Crystal	Symmetry	Functional	Result	expt.
CaPdIn2	Cmcm	DFT (r2SCAN)	shear modulus 29 GPa; Young's modulus 76 GPa	-
NiRuSi2	P21	DFT (r2SCAN)	shear modulus 106 GPa; Young's modulus 276 GPa; Poisson ratio 0.30; density 7.47 g/cm³; hydrostatic bulk modulus 230 GPa; universal anisotropy index 0.16	-
Li2Ti6O13	C2/m	DFT (r2SCAN)	shear modulus 41 GPa; Young's modulus 113 GPa	-
GdO4V2	Fddd, orthorhombic	r²SCAN+U	shear modulus 71 GPa; Young's modulus 188 GPa	-
Sc5Cu2	C2/c	DFT (r2SCAN)	shear modulus 28 GPa; Young's modulus 73 GPa	-
Ag3Pd2Sc3	P-62m, hexagonal	DFT (r2SCAN)	shear modulus 35.2 GPa; Young's modulus 94.2 GPa; Poisson ratio 0.34; density 7.43 g/cm³; hydrostatic bulk modulus 95.0 GPa; universal anisotropy index 0.16	-
Ag3SeTe	R32, rhombohedral	DFT (r2SCAN)	shear modulus 15.7 GPa; Young's modulus 42.7 GPa; Poisson ratio 0.36; density 7.46 g/cm³; hydrostatic bulk modulus 50.6 GPa; universal anisotropy index 0.24	-
CaMnSe2	R-3m, rhombohedral	r²SCAN+rVV10	shear modulus 36 GPa; Young's modulus 91 GPa	-
Co4CuGaSe8	F-43m, cubic	DFT (r2SCAN)	shear modulus 50.7 GPa; Young's modulus 129 GPa; Poisson ratio 0.28; density 6.50 g/cm³; hydrostatic bulk modulus 96.8 GPa; universal anisotropy index 0.19	-
Ga2MoO6	P42/mnm, tetragonal	r²SCAN+rVV10	shear modulus 103 GPa; Young's modulus 268 GPa	-
B1 CTh	-	r²SCAN+rVV10	shear modulus 79 GPa; Young's modulus 199 GPa	-
As2Ga2Sr	P63/mmc, hexagonal	DFT (r2SCAN)	shear modulus 43 GPa; Young's modulus 103 GPa	-
NiO8V3	C2, monoclinic	r²SCAN+U	shear modulus 9.4 GPa; Young's modulus 10.8 GPa; Poisson ratio -0.43; density 2.44 g/cm³; hydrostatic bulk modulus 1.5 GPa; universal anisotropy index 3.9	-
Ga3Ge2Ni5	Cmcm, orthorhombic	DFT (r2SCAN)	shear modulus 79.2 GPa; Young's modulus 204 GPa; Poisson ratio 0.29; density 8.42 g/cm³; hydrostatic bulk modulus 162 GPa; universal anisotropy index 0.02	-
Rh3Sr2Zn	R-3m, rhombohedral	DFT (r2SCAN)	shear modulus 36.8 GPa; Young's modulus 98.4 GPa; Poisson ratio 0.34; density 7.97 g/cm³; hydrostatic bulk modulus 99.7 GPa; universal anisotropy index 0.31	-
Al2Sn4Sr3	C2/m, monoclinic	DFT (r2SCAN)	shear modulus 24.4 GPa; Young's modulus 61.1 GPa; Poisson ratio 0.25; density 4.91 g/cm³; hydrostatic bulk modulus 40.3 GPa; universal anisotropy index 0.91	-
BiSbTe3	R3m, rhombohedral	r²SCAN+rVV10	shear modulus 19.1 GPa; Young's modulus 47.4 GPa; Poisson ratio 0.24; density 6.98 g/cm³; hydrostatic bulk modulus 27.7 GPa; universal anisotropy index 1.7	-
Al3C6Nb4	P63/mmc, hexagonal	DFT (r2SCAN)	shear modulus 169 GPa; Young's modulus 412 GPa	-
FeGeSi30	P1, triclinic	DFT (r2SCAN)	shear modulus 64 GPa; Young's modulus 156 GPa	-
Rh5Sc3Si2	P4/mbm, tetragonal	DFT (r2SCAN)	shear modulus 85 GPa; Young's modulus 219 GPa	-
BiNiO3	R3, rhombohedral	r²SCAN+U	shear modulus 60.4 GPa; Young's modulus 158 GPa; Poisson ratio 0.31; density 8.52 g/cm³; hydrostatic bulk modulus 133 GPa; universal anisotropy index 0.19	-
Ca7Ge6	Pnma, orthorhombic	DFT (r2SCAN)	shear modulus 31.5 GPa; Young's modulus 77.0 GPa; Poisson ratio 0.22; density 3.57 g/cm³; hydrostatic bulk modulus 45.7 GPa; universal anisotropy index 0.17	-
As3CuNi4Y2	P-4m2, tetragonal	DFT (r2SCAN)	shear modulus 49.5 GPa; Young's modulus 133 GPa; Poisson ratio 0.34; density 7.58 g/cm³; hydrostatic bulk modulus 140 GPa; universal anisotropy index 0.52	-
In3S6Sc	R3, rhombohedral	DFT (r2SCAN)	shear modulus 30 GPa; Young's modulus 80 GPa	-
T′-CuNd2O4	I4/mmm, tetragonal	DFT (r2SCAN)	shear modulus 68.3 GPa; Young's modulus 178 GPa; Poisson ratio 0.30; density 7.22 g/cm³; hydrostatic bulk modulus 148 GPa; universal anisotropy index 1.1	density 7.3 g/cm³ (tetragonal)
MoO7P2	P21, monoclinic	r²SCAN+U	shear modulus 35.9 GPa; Young's modulus 91.3 GPa; Poisson ratio 0.27; density 3.25 g/cm³; hydrostatic bulk modulus 55.9 GPa; universal anisotropy index 4.7	-
SrMnAuP	P4/nmm	DFT (r2SCAN)	shear modulus 30.6 GPa; Young's modulus 78.1 GPa; Poisson ratio 0.28; density 7.10 g/cm³; hydrostatic bulk modulus 57.4 GPa; universal anisotropy index 0.37	-
NaCaAlF6·H2O	P21/c, monoclinic	DFT (r2SCAN)	shear modulus 35.0 GPa; Young's modulus 90.1 GPa; Poisson ratio 0.29; density 3.02 g/cm³; hydrostatic bulk modulus 70.3 GPa; universal anisotropy index 0.18	density 2.98 g/cm³ (thomsenolite)
YbGa	Pm-3m	DFT (r2SCAN)	shear modulus 32.2 GPa; Young's modulus 80.8 GPa; Poisson ratio 0.25; density 8.93 g/cm³; hydrostatic bulk modulus 54.7 GPa; universal anisotropy index 2.3	-
Ag2GeS4Sr	I222, orthorhombic	DFT (r2SCAN)	shear modulus 18 GPa; Young's modulus 49 GPa	-
CaLa2Sn	P4/mmm, tetragonal	DFT (r2SCAN)	shear modulus 23.0 GPa; Young's modulus 57.5 GPa; Poisson ratio 0.25; density 5.64 g/cm³; hydrostatic bulk modulus 38.4 GPa; universal anisotropy index 1.1	-
CaCuSi	P63/mmc	DFT (r2SCAN)	shear modulus 32.9 GPa; Young's modulus 85.1 GPa; Poisson ratio 0.29; density 3.63 g/cm³; hydrostatic bulk modulus 64.5 GPa; universal anisotropy index 0.48	-